compound, symmetry, method, result
orthorhombic Ca6Zn5Ge, Cmmm, r2SCAN meta-GGA, elastic stiffness C11 80.9 GPa; elastic stiffness C12 9.2 GPa; elastic stiffness C13 27.7 GPa; elastic stiffness C22 80.1 GPa; elastic stiffness C23 26.1 GPa; elastic stiffness C33 64.0 GPa
triclinic C4H22Cl3O10Pr, P-1, r²SCAN+rVV10, elastic stiffness C44 14.2 GPa; elastic stiffness C55 10.8 GPa; elastic stiffness C66 11.8 GPa; elastic stiffness C14 0.0 GPa; elastic stiffness C15 -5.9 GPa; elastic stiffness C16 -3.4 GPa
orthorhombic Sc2ZrN2, Immm, r2SCAN meta-GGA, elastic stiffness C11 359 GPa; elastic stiffness C12 83.9 GPa; elastic stiffness C13 73.5 GPa; elastic stiffness C22 306 GPa; elastic stiffness C23 94.4 GPa; elastic stiffness C33 297 GPa
monoclinic Ca2SiO4, P21/c, r2SCAN meta-GGA, elastic stiffness C46 -5.5 GPa
ZnIn2Bi, P4/mmm, r²SCAN+rVV10, elastic stiffness C11 68.1 GPa; elastic stiffness C12 40.5 GPa; elastic stiffness C13 42.6 GPa; elastic stiffness C33 67.0 GPa; elastic stiffness C44 15.2 GPa; elastic stiffness C66 2.0 GPa
tetragonal Ca7Mg, I4/mmm, r2SCAN meta-GGA, elastic stiffness C11 23.9 GPa; elastic stiffness C12 16.5 GPa; elastic stiffness C13 16.6 GPa; elastic stiffness C33 24.1 GPa; elastic stiffness C44 18.5 GPa; elastic stiffness C66 18.2 GPa
TiMo, Imma, r2SCAN meta-GGA, elastic stiffness C44 88.2 GPa; elastic stiffness C55 82.6 GPa; elastic stiffness C66 13.6 GPa
monoclinic Sm2Mo2C3, C2/m, r2SCAN meta-GGA, elastic stiffness C44 57.4 GPa; elastic stiffness C55 66.3 GPa; elastic stiffness C66 80.3 GPa; elastic stiffness C15 -29.5 GPa; elastic stiffness C25 6.5 GPa; elastic stiffness C35 7.4 GPa
orthorhombic Ti2TaNb, Cmcm, r2SCAN meta-GGA, elastic stiffness C44 30.4 GPa; elastic stiffness C55 58.5 GPa; elastic stiffness C66 17.3 GPa
Pd13Ge2, P-1, r2SCAN meta-GGA, elastic stiffness C24 -10.9 GPa; elastic stiffness C25 7.0 GPa; elastic stiffness C26 10.3 GPa; elastic stiffness C34 -6.0 GPa; elastic stiffness C35 -24.5 GPa; elastic stiffness C36 9.7 GPa
triclinic NiGa(BO3)2, P-1, r²SCAN+U, elastic stiffness C45 -0.2 GPa; elastic stiffness C46 -5.9 GPa; elastic stiffness C56 -16.8 GPa
orthorhombic Y3MnB7, Cmcm, r2SCAN meta-GGA, elastic stiffness C11 337 GPa; elastic stiffness C12 82.2 GPa; elastic stiffness C13 67.4 GPa; elastic stiffness C22 322 GPa; elastic stiffness C23 75.7 GPa; elastic stiffness C33 369 GPa
orthorhombic Fe3Ni3Si2, Pmmm, r2SCAN meta-GGA, elastic stiffness C11 245 GPa; elastic stiffness C12 148 GPa; elastic stiffness C13 195 GPa; elastic stiffness C22 297 GPa; elastic stiffness C23 152 GPa; elastic stiffness C33 282 GPa
K4CuAgSb2, C2/m, r²SCAN+rVV10, elastic stiffness C44 8.0 GPa; elastic stiffness C55 21.6 GPa; elastic stiffness C66 3.8 GPa; elastic stiffness C15 0.2 GPa; elastic stiffness C25 -0.4 GPa; elastic stiffness C35 -1.3 GPa
La2YAlN, P4/mmm, r²SCAN+rVV10, elastic stiffness C11 155 GPa; elastic stiffness C12 26.8 GPa; elastic stiffness C13 45.2 GPa; elastic stiffness C33 150 GPa; elastic stiffness C44 55.4 GPa; elastic stiffness C66 34.6 GPa
monoclinic Y2Ag2Al3, C2/m, r2SCAN meta-GGA, elastic stiffness C46 -1.5 GPa
orthorhombic La4Ru2Pd, Fdd2, r2SCAN meta-GGA, elastic stiffness C44 13.9 GPa; elastic stiffness C55 15.9 GPa; elastic stiffness C66 27.9 GPa
orthorhombic Sr2InGaS5, Cmc21, r2SCAN meta-GGA, elastic stiffness C11 120 GPa; elastic stiffness C12 39.5 GPa; elastic stiffness C13 27.3 GPa; elastic stiffness C22 51.1 GPa; elastic stiffness C23 46.9 GPa; elastic stiffness C33 70.2 GPa
triclinic Y4Se7S, P1, r2SCAN meta-GGA, elastic stiffness C24 3.6 GPa; elastic stiffness C25 0.1 GPa; elastic stiffness C26 -0.6 GPa; elastic stiffness C34 -0.6 GPa; elastic stiffness C35 0.8 GPa; elastic stiffness C36 -0.1 GPa
La4CoRh, C2/m, r2SCAN meta-GGA, elastic stiffness C11 21.5 GPa; elastic stiffness C12 17.6 GPa; elastic stiffness C13 20.4 GPa; elastic stiffness C22 57.1 GPa; elastic stiffness C23 37.0 GPa; elastic stiffness C33 55.9 GPa
monoclinic SrGeVO5, C2/c, r²SCAN+U, elastic stiffness C44 11.9 GPa; elastic stiffness C55 87.5 GPa; elastic stiffness C66 49.8 GPa; elastic stiffness C15 48.9 GPa; elastic stiffness C25 6.8 GPa; elastic stiffness C35 -23.2 GPa
Ag4MnSb2S6, P21/c, r2SCAN meta-GGA, elastic stiffness C46 -1.4 GPa
Li2ZrSe3, C2/m, r2SCAN meta-GGA, elastic stiffness C11 91.4 GPa; elastic stiffness C12 25.0 GPa; elastic stiffness C13 18.8 GPa; elastic stiffness C22 92.7 GPa; elastic stiffness C23 18.7 GPa; elastic stiffness C33 75.7 GPa
trigonal Sr3Fe3NbSi2O14, P321, r²SCAN+U and HSE06, elastic stiffness C11 132 GPa; elastic stiffness C12 73.0 GPa; elastic stiffness C13 72.1 GPa; elastic stiffness C33 193 GPa; elastic stiffness C44 42.1 GPa; elastic stiffness C14 -8.6 GPa
orthorhombic MgMnSnS4, Imma, r2SCAN meta-GGA, elastic stiffness C11 102 GPa; elastic stiffness C12 31.4 GPa; elastic stiffness C13 56.4 GPa; elastic stiffness C22 122 GPa; elastic stiffness C23 61.9 GPa; elastic stiffness C33 89.4 GPa
orthorhombic CsB5O8, Pnma, r2SCAN meta-GGA, elastic stiffness C11 42.4 GPa; elastic stiffness C12 6.2 GPa; elastic stiffness C13 1.6 GPa; elastic stiffness C22 136 GPa; elastic stiffness C23 117 GPa; elastic stiffness C33 181 GPa
Zr2NiSi, P21/m, r2SCAN meta-GGA, elastic stiffness C11 262 GPa; elastic stiffness C12 92.6 GPa; elastic stiffness C13 82.5 GPa; elastic stiffness C22 216 GPa; elastic stiffness C23 139 GPa; elastic stiffness C33 189 GPa
monoclinic Tl2Fe2Cl7, Cm, r²SCAN+U+rVV10, elastic stiffness C46 2.2 GPa
Zr2VPtN, P4/mmm, r2SCAN meta-GGA, elastic stiffness C11 377 GPa; elastic stiffness C12 105 GPa; elastic stiffness C13 96.3 GPa; elastic stiffness C33 381 GPa; elastic stiffness C44 75.4 GPa; elastic stiffness C66 105 GPa
monoclinic Sr3In2Si4, C2/m, r2SCAN meta-GGA, elastic stiffness C11 64.8 GPa; elastic stiffness C12 50.5 GPa; elastic stiffness C13 20.6 GPa; elastic stiffness C22 105 GPa; elastic stiffness C23 22.3 GPa; elastic stiffness C33 100 GPa
LiBNH5, Pbca, r²SCAN+rVV10, elastic stiffness C11 55.3 GPa; elastic stiffness C12 4.1 GPa; elastic stiffness C13 13.8 GPa; elastic stiffness C22 42.0 GPa; elastic stiffness C23 10.6 GPa; elastic stiffness C33 35.8 GPa
tetragonal CuGa5Te8, P-42m, r²SCAN+rVV10, elastic stiffness C11 58.7 GPa; elastic stiffness C12 32.4 GPa; elastic stiffness C13 27.6 GPa; elastic stiffness C33 58.6 GPa; elastic stiffness C44 29.2 GPa; elastic stiffness C66 34.7 GPa